Computed values

| formula | symmetry | case | functional | remark | result | expt. |
|---|---|---|---|---|---|---|
| trigonal BaSr2ZrAl2O9 | P-3m1 | +1% biaxial strain in the (0001) plane, other dimensions held | r²SCAN | - | lowest ω_opt(Γ) (< 0 if imaginary) 105.6 cm-1 | - |
| monoclinic Rh6PtZn | C2/m | - | r²SCAN | - | volume 13.9 Å3/atom | - |
| orthorhombic La2CoNiSn4 | Amm2 | - | r²SCAN | - | nearest-neighbour bond length d(Ni–Sn) 2.47 Å; nearest-neighbour bond length d(Co–Sn) 2.50 Å; nearest-neighbour bond length d(La–Sn) 3.40 Å | - |
| chalcopyrite zinc silicon arsenide | - | - | HSE06 | - | computed energy gap 1.80 eV | band gap = 1.74 eV |
| NaSc2SbO6 | R3 | on the lattice of NaSc2BiO6 | HSE06 | - | computed energy gap 5.05 eV | - |
| Lu4HfO8 | Cmc21 | - | PBE0 | - | computed energy gap 6.35 eV | - |
| rhombohedral Rb2Co3AcF12 | R-3 | - | r²SCAN+U | - | 4p orbital population per Rb atom (occupied states) 6.0; rubidium 4p band centre (filled states only, Fermi level at zero) -9.07 eV; 3d orbital population per Co atom (occupied states) 6.9; cobalt 3d band centre (filled states only, Fermi level at zero) -3.59 eV; 6d orbital population per Ac atom (occupied states) 0.8; actinium 6d band centre (filled states only, Fermi level at zero) -4.36 eV | - |
| orthorhombic La2SiO4Se | Pbcm | vacancy on the Se sublattice | r²SCAN with HSE06 band edges | further charges may be stable | (+2/+1) charge transition level above the VBM 1.88 eV; (+2/+1) charge transition level below the CBM 1.87 eV; (+1/0) charge transition level above the VBM 2.54 eV; (+1/0) charge transition level below the CBM 1.21 eV | - |
| monoclinic ReGe2 | C2/m | - | r²SCAN | - | Ge–Ge nearest-neighbor distance 2.48 Å; nearest-neighbour bond length d(Re–Ge) 2.56 Å | - |
| hexagonal ThAl4 | P6/mmm | - | r²SCAN | - | magnetic moment per atom 0.00 Bohr magnetons per atom | - |
| monoclinic ScBiSe3 | P2_1/m | - | PBEsol | - | hole effective mass (harmonic mean over directions) 0.463 m_0; Hill-averaged shear modulus GH 14.44 GPa; isotropic Young's modulus in the Voigt–Reuss–Hill (VRH) scheme 37.13 GPa; Poisson's ratio (Voigt–Reuss–Hill average) 0.286; polycrystalline longitudinal elastic wave velocity vl 2.830 km/s | - |
| B1 MgO(100) covered by hexagonal AuSn(10-11) | - | - | r²SCAN+rVV10 | - | smallest cross-interface atomic separation 2.43 Å | - |
| monoclinic SnTeSe4 | C2/m | - | r²SCAN+rVV10 | - | hole density-of-states effective mass 0.91 m_0; effective density of states at the valence band edge at room temperature 2.2e+19 per cm³; energy separation ΔE to the next valence band 0.69 eV | - |
| VS2 | P63/mmc | - | revTPSS | - | electronic DOS in a window of about ±0.4 eV centered on the Fermi energy 0.490 states/eV per atom; degree of spin polarisation around EF -9.08 %; largest on-site spin moment 0.763 Bohr magnetons | - |
| monoclinic Li2USnSe4 | P2/m | - | r²SCAN | - | 4p orbital population per Se atom (occupied states) 4.7; mean energy of the filled selenium 4p states measured from the valence band edge -2.80 eV | - |
| tetragonal Cs3KS2 | P-4m2 | O incorporated on the S sublattice, 1 in 8 | r²SCAN+D4 | - | energy of substitution 0.65 eV | - |